First-principles data

## InSbTeSe2 (R3m, #160)
DFT-r2SCAN results
net magnetic moment: 0.00 μB/formula unit

## Ag3MnS4 (I-42m, #121)
DFT-r2SCAN results
magnetic moment: 2.00 μB/formula unit

## HgInGaTe4 (I-4)
DFT-r2SCAN results
net moment m per formula unit: 0.00 μ_B

## SrB2O3F2 (P212121)
DFT-r2SCAN results
magnetic moment: 0.00 μB/formula unit

## GaBN2 (I-42d, #122)
DFT-PBE results
total magnetic moment: 0.00 μB/formula unit

## BiTmSr2O6 (P21/c, #14)
DFT-r2SCAN results
remark: 4f moments left out
total spin moment: 0.00 μB/formula unit

## NiNaSe (P4/nmm, #129)
DFT-r2SCAN results
magnetic moment: 1.00 μB per formula unit

## CsK2TaS4 (Cmc21)
DFT-r2SCAN results
net moment m per formula unit: 0.00 μ_B

## layered CrLiO2
WC results
remark: not the ground state
M_tot: 3.0 μB per formula unit

## AlFe (R-3m, #166)
DFT-PBEsol results
total spin moment: 0.69 μB per formula unit

## Pd2Se3 (Pmmn, #59)
r2SCAN+rVV10 results
net magnetic moment: 0.00 μB per formula unit

## NiFeB2 (I-4m2, #119)
DFT-PBE results
remark: another spin order may be lower
net magnetic moment: 1.08 μB per formula unit

## V2CAs (P63/mmc)
PBE0 results
magnetic moment: 0.00 μB per formula unit

## SnAg2Mg (Fm-3m, #225)
DFT-r2SCAN results
total spin moment per formula unit: 0.00 μB

## MgPt4Ga (I4/mmm)
DFT-r2SCAN results
remark: the magnetic order is undecided
total magnetic moment per formula unit: 0.41 μB

## Cu2AgSbS4 (I-4, #82)
HSE06+D3 results
magnetic moment: 0.00 μB/formula unit